DFT results

- Cd2ZnTe2Se (Cmc2_1), N-on-Te substitution, at the defect's most favorable μ limit: r²SCAN+rVV10 with HSE06 band edges formation energy with the Fermi level at midgap 2.56 eV
- kesterite Cu2BeSnSe4, N-on-Se substitution, at the defect's most favorable μ limit: r²SCAN with HSE06 band edges formation energy with the Fermi level at midgap 2.28 eV
- InAlN2 (I-42d), Si on Al's site, in equilibrium with the phases into which the crystal would decompose: r²SCAN with HSE06 band edges formation energy with the Fermi level at midgap -1.00 eV
- K4BeP2 (R-3m), K-site vacancy, Wyckoff 6c, x = 0, y = 0, z = 0.21, in the chemical potential limit that most favors the defect: r²SCAN+rVV10 with HSE06 band edges (remark: further charges may be stable) formation energy with the Fermi level at midgap 1.25 eV
- Ag2Mo2O7 (P-1), Sr on Ag's site, site 2i at 0.23 0.73 0.54, in equilibrium with the phases into which the crystal would decompose: r²SCAN with HSE06 band edges (remark: further charges may be stable) formation energy with the Fermi level at midgap 0.89 eV
- GaAl3N4 (Pmn2_1), Mg-on-Al substitution, 4b position, fractional coordinates 0.25, 0.33, 0.5, optimal growth conditions for forming the defect: r²SCAN with HSE06 band edges (remark: further charges may be stable) formation energy with the Fermi level at midgap 0.66 eV
- BaLaAuTeSe2 (Cmcm), Mg-on-La substitution, at the defect's most favorable μ limit: r²SCAN+rVV10 with HSE06 band edges formation energy with the Fermi level at midgap 0.49 eV
- sodium hydrogen phosphoramidate (NaPO3NH3) (P6_3), Cl-on-O substitution, host decomposition products as atomic reservoirs: r²SCAN with HSE06 band edges formation energy with the Fermi level at midgap 2.33 eV
- Cu2CdGeTe2S2 (C2), Sb-on-Ge substitution, at the defect's most favorable μ limit: r²SCAN with HSE06 band edges formation energy with the Fermi level at midgap 1.18 eV
- iron diselenide (FeSe2) (Pa-3), I-on-Se substitution, at the defect's most favorable μ limit: r²SCAN with HSE06 band edges formation energy with the Fermi level at midgap 2.24 eV
- BaTe4O9 (C2/c), interstitial H, in the growth that favours it most: r²SCAN with HSE06 band edges formation energy with the Fermi level at midgap 0.83 eV
- Ag3NbS4 (P-43m), S vacancy, in the growth that favours it most: r²SCAN+rVV10 with HSE06 band edges (remark: further charges may be stable) formation energy with the Fermi level at midgap 2.20 eV
- barium tetragermanate (BaGe4O9) (P321), C-on-O substitution, 6g site at (0.25, 0.51, 0.33), under growth conditions most favorable to the defect: r²SCAN with HSE06 band edges (remark: further charges may be stable; The perfect crystal gains by a distortion that a defect or a carrier set off in another calculation, so it is probably unstable at 0 K, and these numbers are for the undistorted form) formation energy with the Fermi level at midgap 3.84 eV
- CaGeSiO5 (C2/c), La-on-Ca substitution, at the defect's most favorable μ limit: r²SCAN with HSE06 band edges formation energy with the Fermi level at midgap 0.15 eV
- A-type dysprosium sesquioxide, Dy-site vacancy, at the defect's most favorable μ limit: r²SCAN with HSE06 band edges (remark: further charges may be stable) formation energy with the Fermi level at midgap 0.38 eV
- chalcopyrite silver thioaluminate (I-42d), F-on-S substitution, at the defect's most favorable μ limit: r²SCAN with HSE06 band edges formation energy with the Fermi level at midgap 1.54 eV
- 10H-zinc monosulfide (P6_3mc), In-on-Zn substitution, 2b position, (x, y, z) = (1/3, 2/3, 0.1), growth chemical potentials giving the defect its lowest E_form: r²SCAN with HSE06 band edges (remark: further charges may be stable) formation energy with the Fermi level at midgap 0.15 eV
- La3CuGeSe7 (P6_3), Sb-on-Ge substitution, at the defect's most favorable μ limit: r²SCAN+rVV10 with HSE06 band edges formation energy with the Fermi level at midgap 0.65 eV
- zinc telluride (ZnTe), Te self-interstitial, at the defect's most favorable μ limit: r²SCAN+rVV10 with HSE06 band edges formation energy with the Fermi level at midgap 2.58 eV
- KNa2P3O9 (P-1), Cl on O's site, site 2i at 0.39 0.11 0.23, in the growth that favours it most: r²SCAN with HSE06 band edges formation energy with the Fermi level at midgap 1.66 eV
- Bi2S6O21 (P-1), Cl-on-O substitution, 2i, frac. coords. 0.23 0.7 0.03, growth conditions minimizing the defect's E_form: r²SCAN with HSE06 band edges formation energy with the Fermi level at midgap 1.90 eV
- Ba2CaC6O6N6 (R-3), N-site vacancy, host decomposition products as atomic reservoirs: r²SCAN with HSE06 band edges (remark: further charges may be stable) formation energy with the Fermi level at midgap 2.04 eV
- Zn2Sn2AsP3 (C2), Ni-on-Sn substitution, at the defect's most favorable μ limit: r²SCAN with HSE06 band edges (remark: further charges may be stable) formation energy with the Fermi level at midgap 1.64 eV
- α-plumbous oxide, N-on-O substitution, at the defect's most favorable μ limit: r²SCAN+rVV10 with HSE06 band edges (remark: further charges may be stable) formation energy with the Fermi level at midgap 2.60 eV
- B1 cadmium monoxide, Y-on-Cd substitution, at the defect's most favorable μ limit: r²SCAN with HSE06 band edges (remark: further charges may be stable; Its formation energy is below zero at every Fermi level, so either the crystal takes up this defect in bulk, or a competing phase that would limit it isn't listed) formation energy with the Fermi level at midgap -1.55 eV
- CuAu-ordered copper aluminium disulphide, S self-interstitial, at the defect's most favorable μ limit: r²SCAN with HSE06 band edges (remark: further charges may be stable) formation energy with the Fermi level at midgap 2.56 eV
- monoclinic copper germanium sulphide, Ge self-interstitial, at the defect's most favorable μ limit: r²SCAN with HSE06 band edges (remark: further charges may be stable) formation energy with the Fermi level at midgap 3.15 eV
- CuAlTeS (Cc), F-on-Te substitution, at the defect's most favorable μ limit: r²SCAN with HSE06 band edges formation energy with the Fermi level at midgap 2.32 eV
- CsSbPo2 (P21/c), interstitial H, in the growth that favours it most: r²SCAN+rVV10 with HSE06 band edges formation energy with the Fermi level at midgap 1.36 eV
- indium monophosphide (InP), Sn-on-P substitution, at the defect's most favorable μ limit: r²SCAN+rVV10 with HSE06 band edges formation energy with the Fermi level at midgap 1.38 eV
- BeSnP2 (I-42d), interstitial P, in the growth that favours it most: r²SCAN with HSE06 band edges formation energy with the Fermi level at midgap 3.06 eV
- aluminium trifluoride (AlF3) (P4/nmm), F-site vacancy, 8j site at (0.12, 0.12, 0.09), most favorable growth conditions for the defect: r²SCAN with HSE06 band edges formation energy with the Fermi level at midgap -0.37 eV